{"compound": "non-crystalline Al2O3-doped HfO2 (15.6 mol% Al2O3)", "method": "r2SCAN+rVV10", "remark": "a learned potential made the glass; this method failed its lab check; its conductivities tend to be low", "κAF(300 K) [W/mK]": 0.828, "coefficient of thermal diffusivity at 300 K [mm²/s]": 0.327}
{"compound": "non-crystalline Al0.78La0.22O1.5", "method": "r2SCAN+rVV10", "remark": "a learned potential made the glass; this method failed its lab check; its conductivities tend to be low", "κAF(300 K) [W/mK]": 1.02, "coefficient of thermal diffusivity at 300 K [mm²/s]": 0.448}
{"compound": "non-crystalline Si0.76Ba0.14Al0.1OxNy (N/(N+O) = 0.16)", "method": "r2SCAN+rVV10", "remark": "a learned potential made the glass; this method failed its lab check; its conductivities tend to be low", "κAF(300 K) [W/mK]": 0.794, "coefficient of thermal diffusivity at 300 K [mm²/s]": 0.448}
{"compound": "non-crystalline Si0.57Ca0.43OxNy (N/(N+O) = 0.31)", "method": "r2SCAN+rVV10", "remark": "a learned potential made the glass; this method failed its lab check; its conductivities tend to be low", "κAF(300 K) [W/mK]": 0.885, "coefficient of thermal diffusivity at 300 K [mm²/s]": 0.428}
{"compound": "amorphous Si66N26C8 at 2.588 g/cm³", "method": "r2SCAN+rVV10", "remark": "a learned potential made the glass; this method failed its lab check; its conductivities tend to be low", "κAF(300 K) [W/mK]": 0.894, "coefficient of thermal diffusivity at 300 K [mm²/s]": 0.473}
{"compound": "non-crystalline Te59Sb22Se19", "method": "r2SCAN+rVV10", "remark": "a learned potential made the glass; this method failed its lab check; its conductivities tend to be low", "κAF(300 K) [W/mK]": 0.160, "coefficient of thermal diffusivity at 300 K [mm²/s]": 0.135}
{"compound": "non-crystalline SiO2-Al2O3-TiO2-B2O3 (23.9 mol% TiO2, 19.5 mol% Al2O3 and 6.3 mol% B2O3, balance SiO2)", "method": "r2SCAN+rVV10", "remark": "a learned potential made the glass; this method failed its lab check; its conductivities tend to be low", "κAF(300 K) [W/mK]": 0.950, "coefficient of thermal diffusivity at 300 K [mm²/s]": 0.470}
{"compound": "non-crystalline Ta2O5-HfO2 (35.1 mol% Ta2O5, balance HfO2)", "method": "r2SCAN+rVV10", "remark": "a learned potential made the glass; this method failed its lab check; its conductivities tend to be low", "κAF(300 K) [W/mK]": 0.750, "coefficient of thermal diffusivity at 300 K [mm²/s]": 0.315}